Computed values

Q: What does r²SCAN+rVV10 give for C2H5NaO6P2Zn (P21/c)?
A: The distance to the convex hull is 30 meV per atom, the cohesive energy (E_coh) is 4.59 eV/atom and the density is 2.56 g/cm³.

Task: estimate the r²SCAN+rVV10 result for Cs4H2IBr (P2/m, monoclinic).
Answer: distance to the convex hull 53 meV per atom, cohesive energy (E_coh) 2.40 eV/atom, density 3.75 g/cm³ and formation enthalpy with spin-orbit coupling -1.060 eV/atom

Q: What does DFT-r2SCAN give for Gd5Y11O24 (P1, triclinic)?
A: The distance to the convex hull is 1 meV per atom, the cohesive energy (E_coh) is 7.16 eV/atom and the density is 5.87 g/cm³.

Task: estimate the r²SCAN+rVV10 result for HgCd7Te8 (F-43m, cubic).
Answer: distance to the convex hull 2 meV per atom, cohesive energy (E_coh) 2.35 eV/atom, density 6.02 g/cm³ and formation enthalpy with spin-orbit coupling -0.466 eV/atom

Q: What does r²SCAN+U give for K2CuPt2O6 (C2/m, monoclinic)?
A: The distance to the convex hull is 0.0 meV per atom, the density is 6.83 g/cm³ and the formation enthalpy with spin-orbit coupling is -1.140 eV/atom.

Q: What does r²SCAN+rVV10 give for CaLaAuTe3 (C2/m)?
A: The distance to the convex hull is 133 meV per atom, the cohesive energy (E_coh) is 4.29 eV/atom, the density is 6.63 g/cm³ and the formation enthalpy with spin-orbit coupling is -1.318 eV/atom.

Q: What does r²SCAN+rVV10 give for Li2BaGeTeSe3 (Cm, monoclinic)?
A: The distance to the convex hull is 15 meV per atom, the cohesive energy (E_coh) is 3.76 eV/atom, the density is 4.54 g/cm³ and the formation enthalpy with spin-orbit coupling is -1.245 eV/atom.

Q: What does r²SCAN+rVV10 give for C9H8N3O5SV (P21/m)?
A: The distance to the convex hull is 257 meV per atom, the cohesive energy (E_coh) is 5.09 eV/atom and the density is 1.93 g/cm³.

Q: What does DFT-r2SCAN give for Ba8AgGa2 (C2/m, monoclinic)?
A: The distance to the convex hull is 10 meV per atom, the cohesive energy (E_coh) is 2.48 eV/atom and the density is 4.56 g/cm³.

Q: What does r²SCAN+rVV10 give for Ba2AgNpS5 (Cmc21)?
A: The distance to the convex hull is 64 meV per atom, the cohesive energy (E_coh) is 4.84 eV/atom, the density is 5.53 g/cm³ and the formation enthalpy with spin-orbit coupling is -1.739 eV/atom.

Q: What does r²SCAN+rVV10 give for MgCdSe2 (Cm, monoclinic)?
A: The distance to the convex hull is 12 meV per atom, the cohesive energy (E_coh) is 3.22 eV/atom and the density is 4.50 g/cm³.

Task: estimate the DFT-r2SCAN result for Ho2Be2SiO7 (P-421m) (remark: 4f levels left out).
Answer: distance to the convex hull 0.0 meV per atom and density 6.52 g/cm³

Q: What does r²SCAN+rVV10 give for C14H12O2 (P-1, triclinic)?
A: The distance to the convex hull is 191 meV per atom, the cohesive energy (E_coh) is 5.19 eV/atom and the density is 1.45 g/cm³.

Q: What does r²SCAN+U give for Mn6O7F5 (P1, triclinic)?
A: The distance to the convex hull is 51 meV per atom and the density is 4.67 g/cm³.

Task: estimate the r²SCAN+rVV10 result for Cs3NaIn2Br6 (C2/m, monoclinic).
Answer: distance to the convex hull 85 meV per atom, cohesive energy (E_coh) 2.97 eV/atom and density 4.04 g/cm³

Task: estimate the r²SCAN+rVV10 result for RbZn2NpBr8 (R-3, rhombohedral).
Answer: distance to the convex hull 54 meV per atom, cohesive energy (E_coh) 3.20 eV/atom, density 4.72 g/cm³ and formation enthalpy with spin-orbit coupling -1.428 eV/atom